Calculated properties

When the (0001) surface of Mn6Fe7 (space group R-3m) is calculated with r2SCAN, the surface energy σ is 2.11 J/m².
When the tetragonal Fe2As (100) surface (space group P4/nmm, no. 129) (Fe2As-terminated, with Fe2As beneath) is calculated with r2SCAN, the surface energy σ is 1.12 J/m².
When the (10-10) surface of La3Pt2NiIn3 (space group P-62m) (13.1 Å film) is calculated with PBEsol, the surface energy σ is 1.24 J/m².
We ran r2SCAN+rVV10 on the triclinic C7H5LaO7S (1-10) surface (space group P-1, no. 2) (terminated by 2 H (out of 3 H), with H (out of 3 H) and CHO2 beneath) and found that its surface energy σ is 0.29 J/m².
When the orthorhombic Cd3SrO4 (101) surface (space group Imm2, no. 44) is calculated with r2SCAN, the surface energy σ is 0.69 J/m².
We ran r2SCAN on the hexagonal AuSrAs (10-13) surface (space group P63/mmc, no. 194) and found that its surface energy σ is 0.80 J/m².
When the cubic BeNi (201) surface (space group P213, no. 198) (no spin) is calculated with r2SCAN, the surface energy σ is 2.55 J/m².
When the (010) surface of Y2CuTe (space group Cmcm) (11.2 Å film) is calculated with PBEsol, the surface energy σ is 0.33 J/m².
We ran r2SCAN on the monoclinic CrWV3 (110) surface (space group C2/m, no. 12) (8.7 Å film) and found that its surface energy σ is 3.21 J/m².
When the tetragonal ZnSiN2 (102) surface (space group P-42c, no. 112) is calculated with r2SCAN (remark: may be polar), the surface energy σ is 2.48 J/m².
We ran r2SCAN on the (101) surface of CuPdO2 (space group Pmna) and found that its surface energy σ is 1.42 J/m².
When the (10-3) surface of Ti4TaW5N10 (space group Cm) is calculated with r2SCAN, the surface energy σ is 2.74 J/m².
When the monoclinic Sn2Si5C (010) surface (space group Cm, no. 8) (9.6 Å film) is calculated with LDA (remark: doubtful: it includes the strain energy of another functional's geometry), the surface energy σ is 1.30 J/m².
We ran BLYP on the monoclinic Sc2Sr2O5 (010) surface (space group C2/m, no. 12) (8.2 Å film) (remark: doubtful: it includes the strain energy of another functional's geometry) and found that its surface energy σ is 0.92 J/m².
We ran r2SCAN on the cubic Ga4Ag4HfSc7 (110) surface (space group P-43m, no. 215) and found that its surface energy σ is 1.36 J/m².
We ran r2SCAN on the monoclinic SnGe4O9 (100) surface (space group C2, no. 5) (O-terminated, with Ge (out of GeO), O (out of GeO) and O beneath) and found that its surface energy σ is 0.85 J/m².
We ran r2SCAN on the orthorhombic Au2Cu6Pd4Y (013) surface (space group Immm, no. 71) and found that its surface energy σ is 1.47 J/m².
When the tetragonal AlCo2Ta2 (100) surface (space group P4/mbm, no. 127) (13.6 Å film) is calculated with r2SCAN+rVV10 (remark: doubtful: it includes the strain energy of another functional's geometry), the surface energy σ is 3.12 J/m².
We ran LDA on the tetragonal Nb7Ti (112) surface (space group I4/mmm, no. 139) and found that its surface energy σ is 2.51 J/m².
We ran r2SCAN on the (112) surface of Zr4Cu3 (space group I4/mmm) and found that its surface energy σ is 1.82 J/m².
When the hexagonal AlO4N (11-20) surface (space group P61, no. 169) is calculated with r2SCAN, the surface energy σ is 0.33 J/m².
When the (110) surface of Li2ZnAl2(CN2)5 (space group C222) is calculated with r2SCAN, the surface energy σ is 0.66 J/m².
We ran r2SCAN on the monoclinic LaTl3O6 (10-2) surface (space group P21/m, no. 11) (remark: may be polar) and found that its surface energy σ is 0.92 J/m².
We ran r2SCAN on the (010) surface of YAu3 (space group Pmmn) (ending in half a plane of Au over half a plane of Au and YAu) and found that its surface energy σ is 1.07 J/m².